Q: What does r²SCAN give for rock-salt LaN (Fm-3m)?
A: The unit cell volume is 148.9 Å³ and the number of formula units Z is 4.

Q: What does HISS give for Ca2Ru2BC (P4mm, #99)?
A: The cell volume is 122.7 Å³, the number of formula units Z is 1 and the volume per atom is 20.45 Å³.

Task: estimate the r²SCAN result for Lu2CrO6 (I-42m, #121).
Answer: cell volume (Z = 2) 230.6 Å³

Task: estimate the PET-MAD-S 1.6 (machine-learned potential) result for Nb2RuSi2 (P4/mbm).
Answer: cell volume (Z = 2) 149.4 Å³

Task: estimate the r2SCAN+U result for Ca2FeCrO5 (Pmc21, #26).
Answer: volume of the conventional unit cell (Z = 2) 222.7 Å³

Task: estimate the HSE result for RbKAgP (P21/m, #11).
Answer: unit cell volume 242.3 Å³ and number of formula units Z 2

Task: estimate the MACE-MPA-0 (machine-learned potential) result for Sr2TiBiO6 (P4/mmm, #123).
Answer: cell volume (Z = 1) 144.4 Å³

Q: What does HSE give for Sc2HfPd (P4/mmm, #123)?
A: The volume of the unit cell (4 atoms) is 82.62 Å³ and the volume per atom is 20.66 Å³.

Q: What does r²SCAN give for CsCaInO3 (Cmcm)?
A: The volume of the unit cell is 487.7 Å³ and the number of formula units Z is 4.

Q: What does DFT-LDA give for BaCaCu2P2 (P-3m1)?
A: The conventional cell volume is 117.1 Å³ and the number of formula units Z is 1.

Task: estimate the r²SCAN result for Mg3Ni4Si4 (Immm, #71).
Answer: unit-cell volume 303.2 Å³ and number of atoms in the cell 22

Q: What does r²SCAN give for Cs3RbCu2As2 (Pm)?
A: The volume of the unit cell (8 atoms) is 273.0 Å³ and the volume per atom is 34.12 Å³.

Q: What does GGA-PBEsol give for Cu6PtNi (P4/mmm, #123)?
A: The cell volume V (Z = 1) is 94.13 Å³ and the volume per atom is 11.77 Å³.

Task: estimate the PET-MAD-S 1.6 (machine-learned potential) result for RhAsTe (P213, #198).
Answer: cell volume V (Z = 4) 239.0 Å³

Q: What does GGA-PBEsol give for SiGe3O8 (C2, #5)?
A: The unit cell volume is 350.8 Å³ and the number of formula units Z is 2.

Task: estimate the GGA-PBEsol result for Sc3Y2N5 (I4/mmm).
Answer: unit cell volume (20 atoms) 250.2 Å³ and volume per atom 12.51 Å³

Q: What does GGA-PBEsol give for PdIn (P213)?
A: The unit cell volume is 140.1 Å³ and the number of atoms in the cell is 8.

Q: What does HSE give for Zr2Ir3In2 (R-3m, #166)?
A: The cell volume (hexagonal axes) is 397.1 Å³ and the number of formula units Z is 3.

Task: estimate the PET-OMat-S (machine-learned potential) result for ordered AlP0.2As0.6Sb0.2 (R3m, #160).
Answer: unit-cell volume (hexagonal axes, 30 atoms) 726.2 Å³

Task: estimate the r²SCAN result for PdAg7 (Fm-3m, #225).
Answer: cell volume V (Z = 4) 541.2 Å³

Task: estimate the r²SCAN result for NaNiAl2 (Cmcm, #63).
Answer: unit-cell volume (Z = 4) 304.8 Å³

Q: What does RPBE give for MgCdS2 (R3m)?
A: The unit-cell volume (hexagonal axes, 12 atoms) is 308.2 Å³.

Task: estimate the r2SCAN+D3(BJ) result for ZrSnSe4 (P2/m).
Answer: volume of the conventional unit cell 156.5 Å³ and number of atoms in the cell 6

Q: What does DFT-LDA give for α-Al?
A: The cell volume V is 63.29 Å³, the number of atoms in the cell is 4 and the volume per atom is 15.82 Å³.

Q: What does PET-OMat-S (machine-learned potential) give for Mo2IrCo5 (Amm2, #38)?
A: The cell volume V is 193.8 Å³ and the number of formula units Z is 2.

Q: What does PET-MAD-S 1.6 (machine-learned potential) give for RbGeBr2I (P4/mmm, #123)?
A: The volume of the conventional unit cell is 179.0 Å³, the number of formula units Z is 1 and the volume per atom is 35.80 Å³.

Q: What does r²SCAN give for huntite-type YAl3(BO3)4?
A: The unit-cell volume (hexagonal axes, 60 atoms) is 539.4 Å³.

Q: What does rev-vdW-DF2 give for ZrSe2 (R-3m, #166)?
A: The volume of the unit cell (hexagonal axes) is 234.2 Å³ and the number of atoms in the cell is 9.

Task: estimate the PET-MAD-S 1.6 (machine-learned potential) result for Mo4GaGeC2 (P-6m2, #187).
Answer: volume of the unit cell (8 atoms) 106.6 Å³

Task: estimate the PET-OMat-S (machine-learned potential) result for magnesite (MgCO3) (R-3c, #167).
Answer: cell volume V (hexagonal axes, Z = 6) 289.4 Å³

Task: estimate the PBE+D3(BJ) result for ordered GaAs0.25P0.75 (P-43m, #215).
Answer: cell volume V 170.0 Å³ and number of atoms in the cell 8

Q: What does optB88-vdW give for wurtzite ZnTe (P63mc, #186)?
A: The unit cell volume is 120.6 Å³ and the number of formula units Z is 2.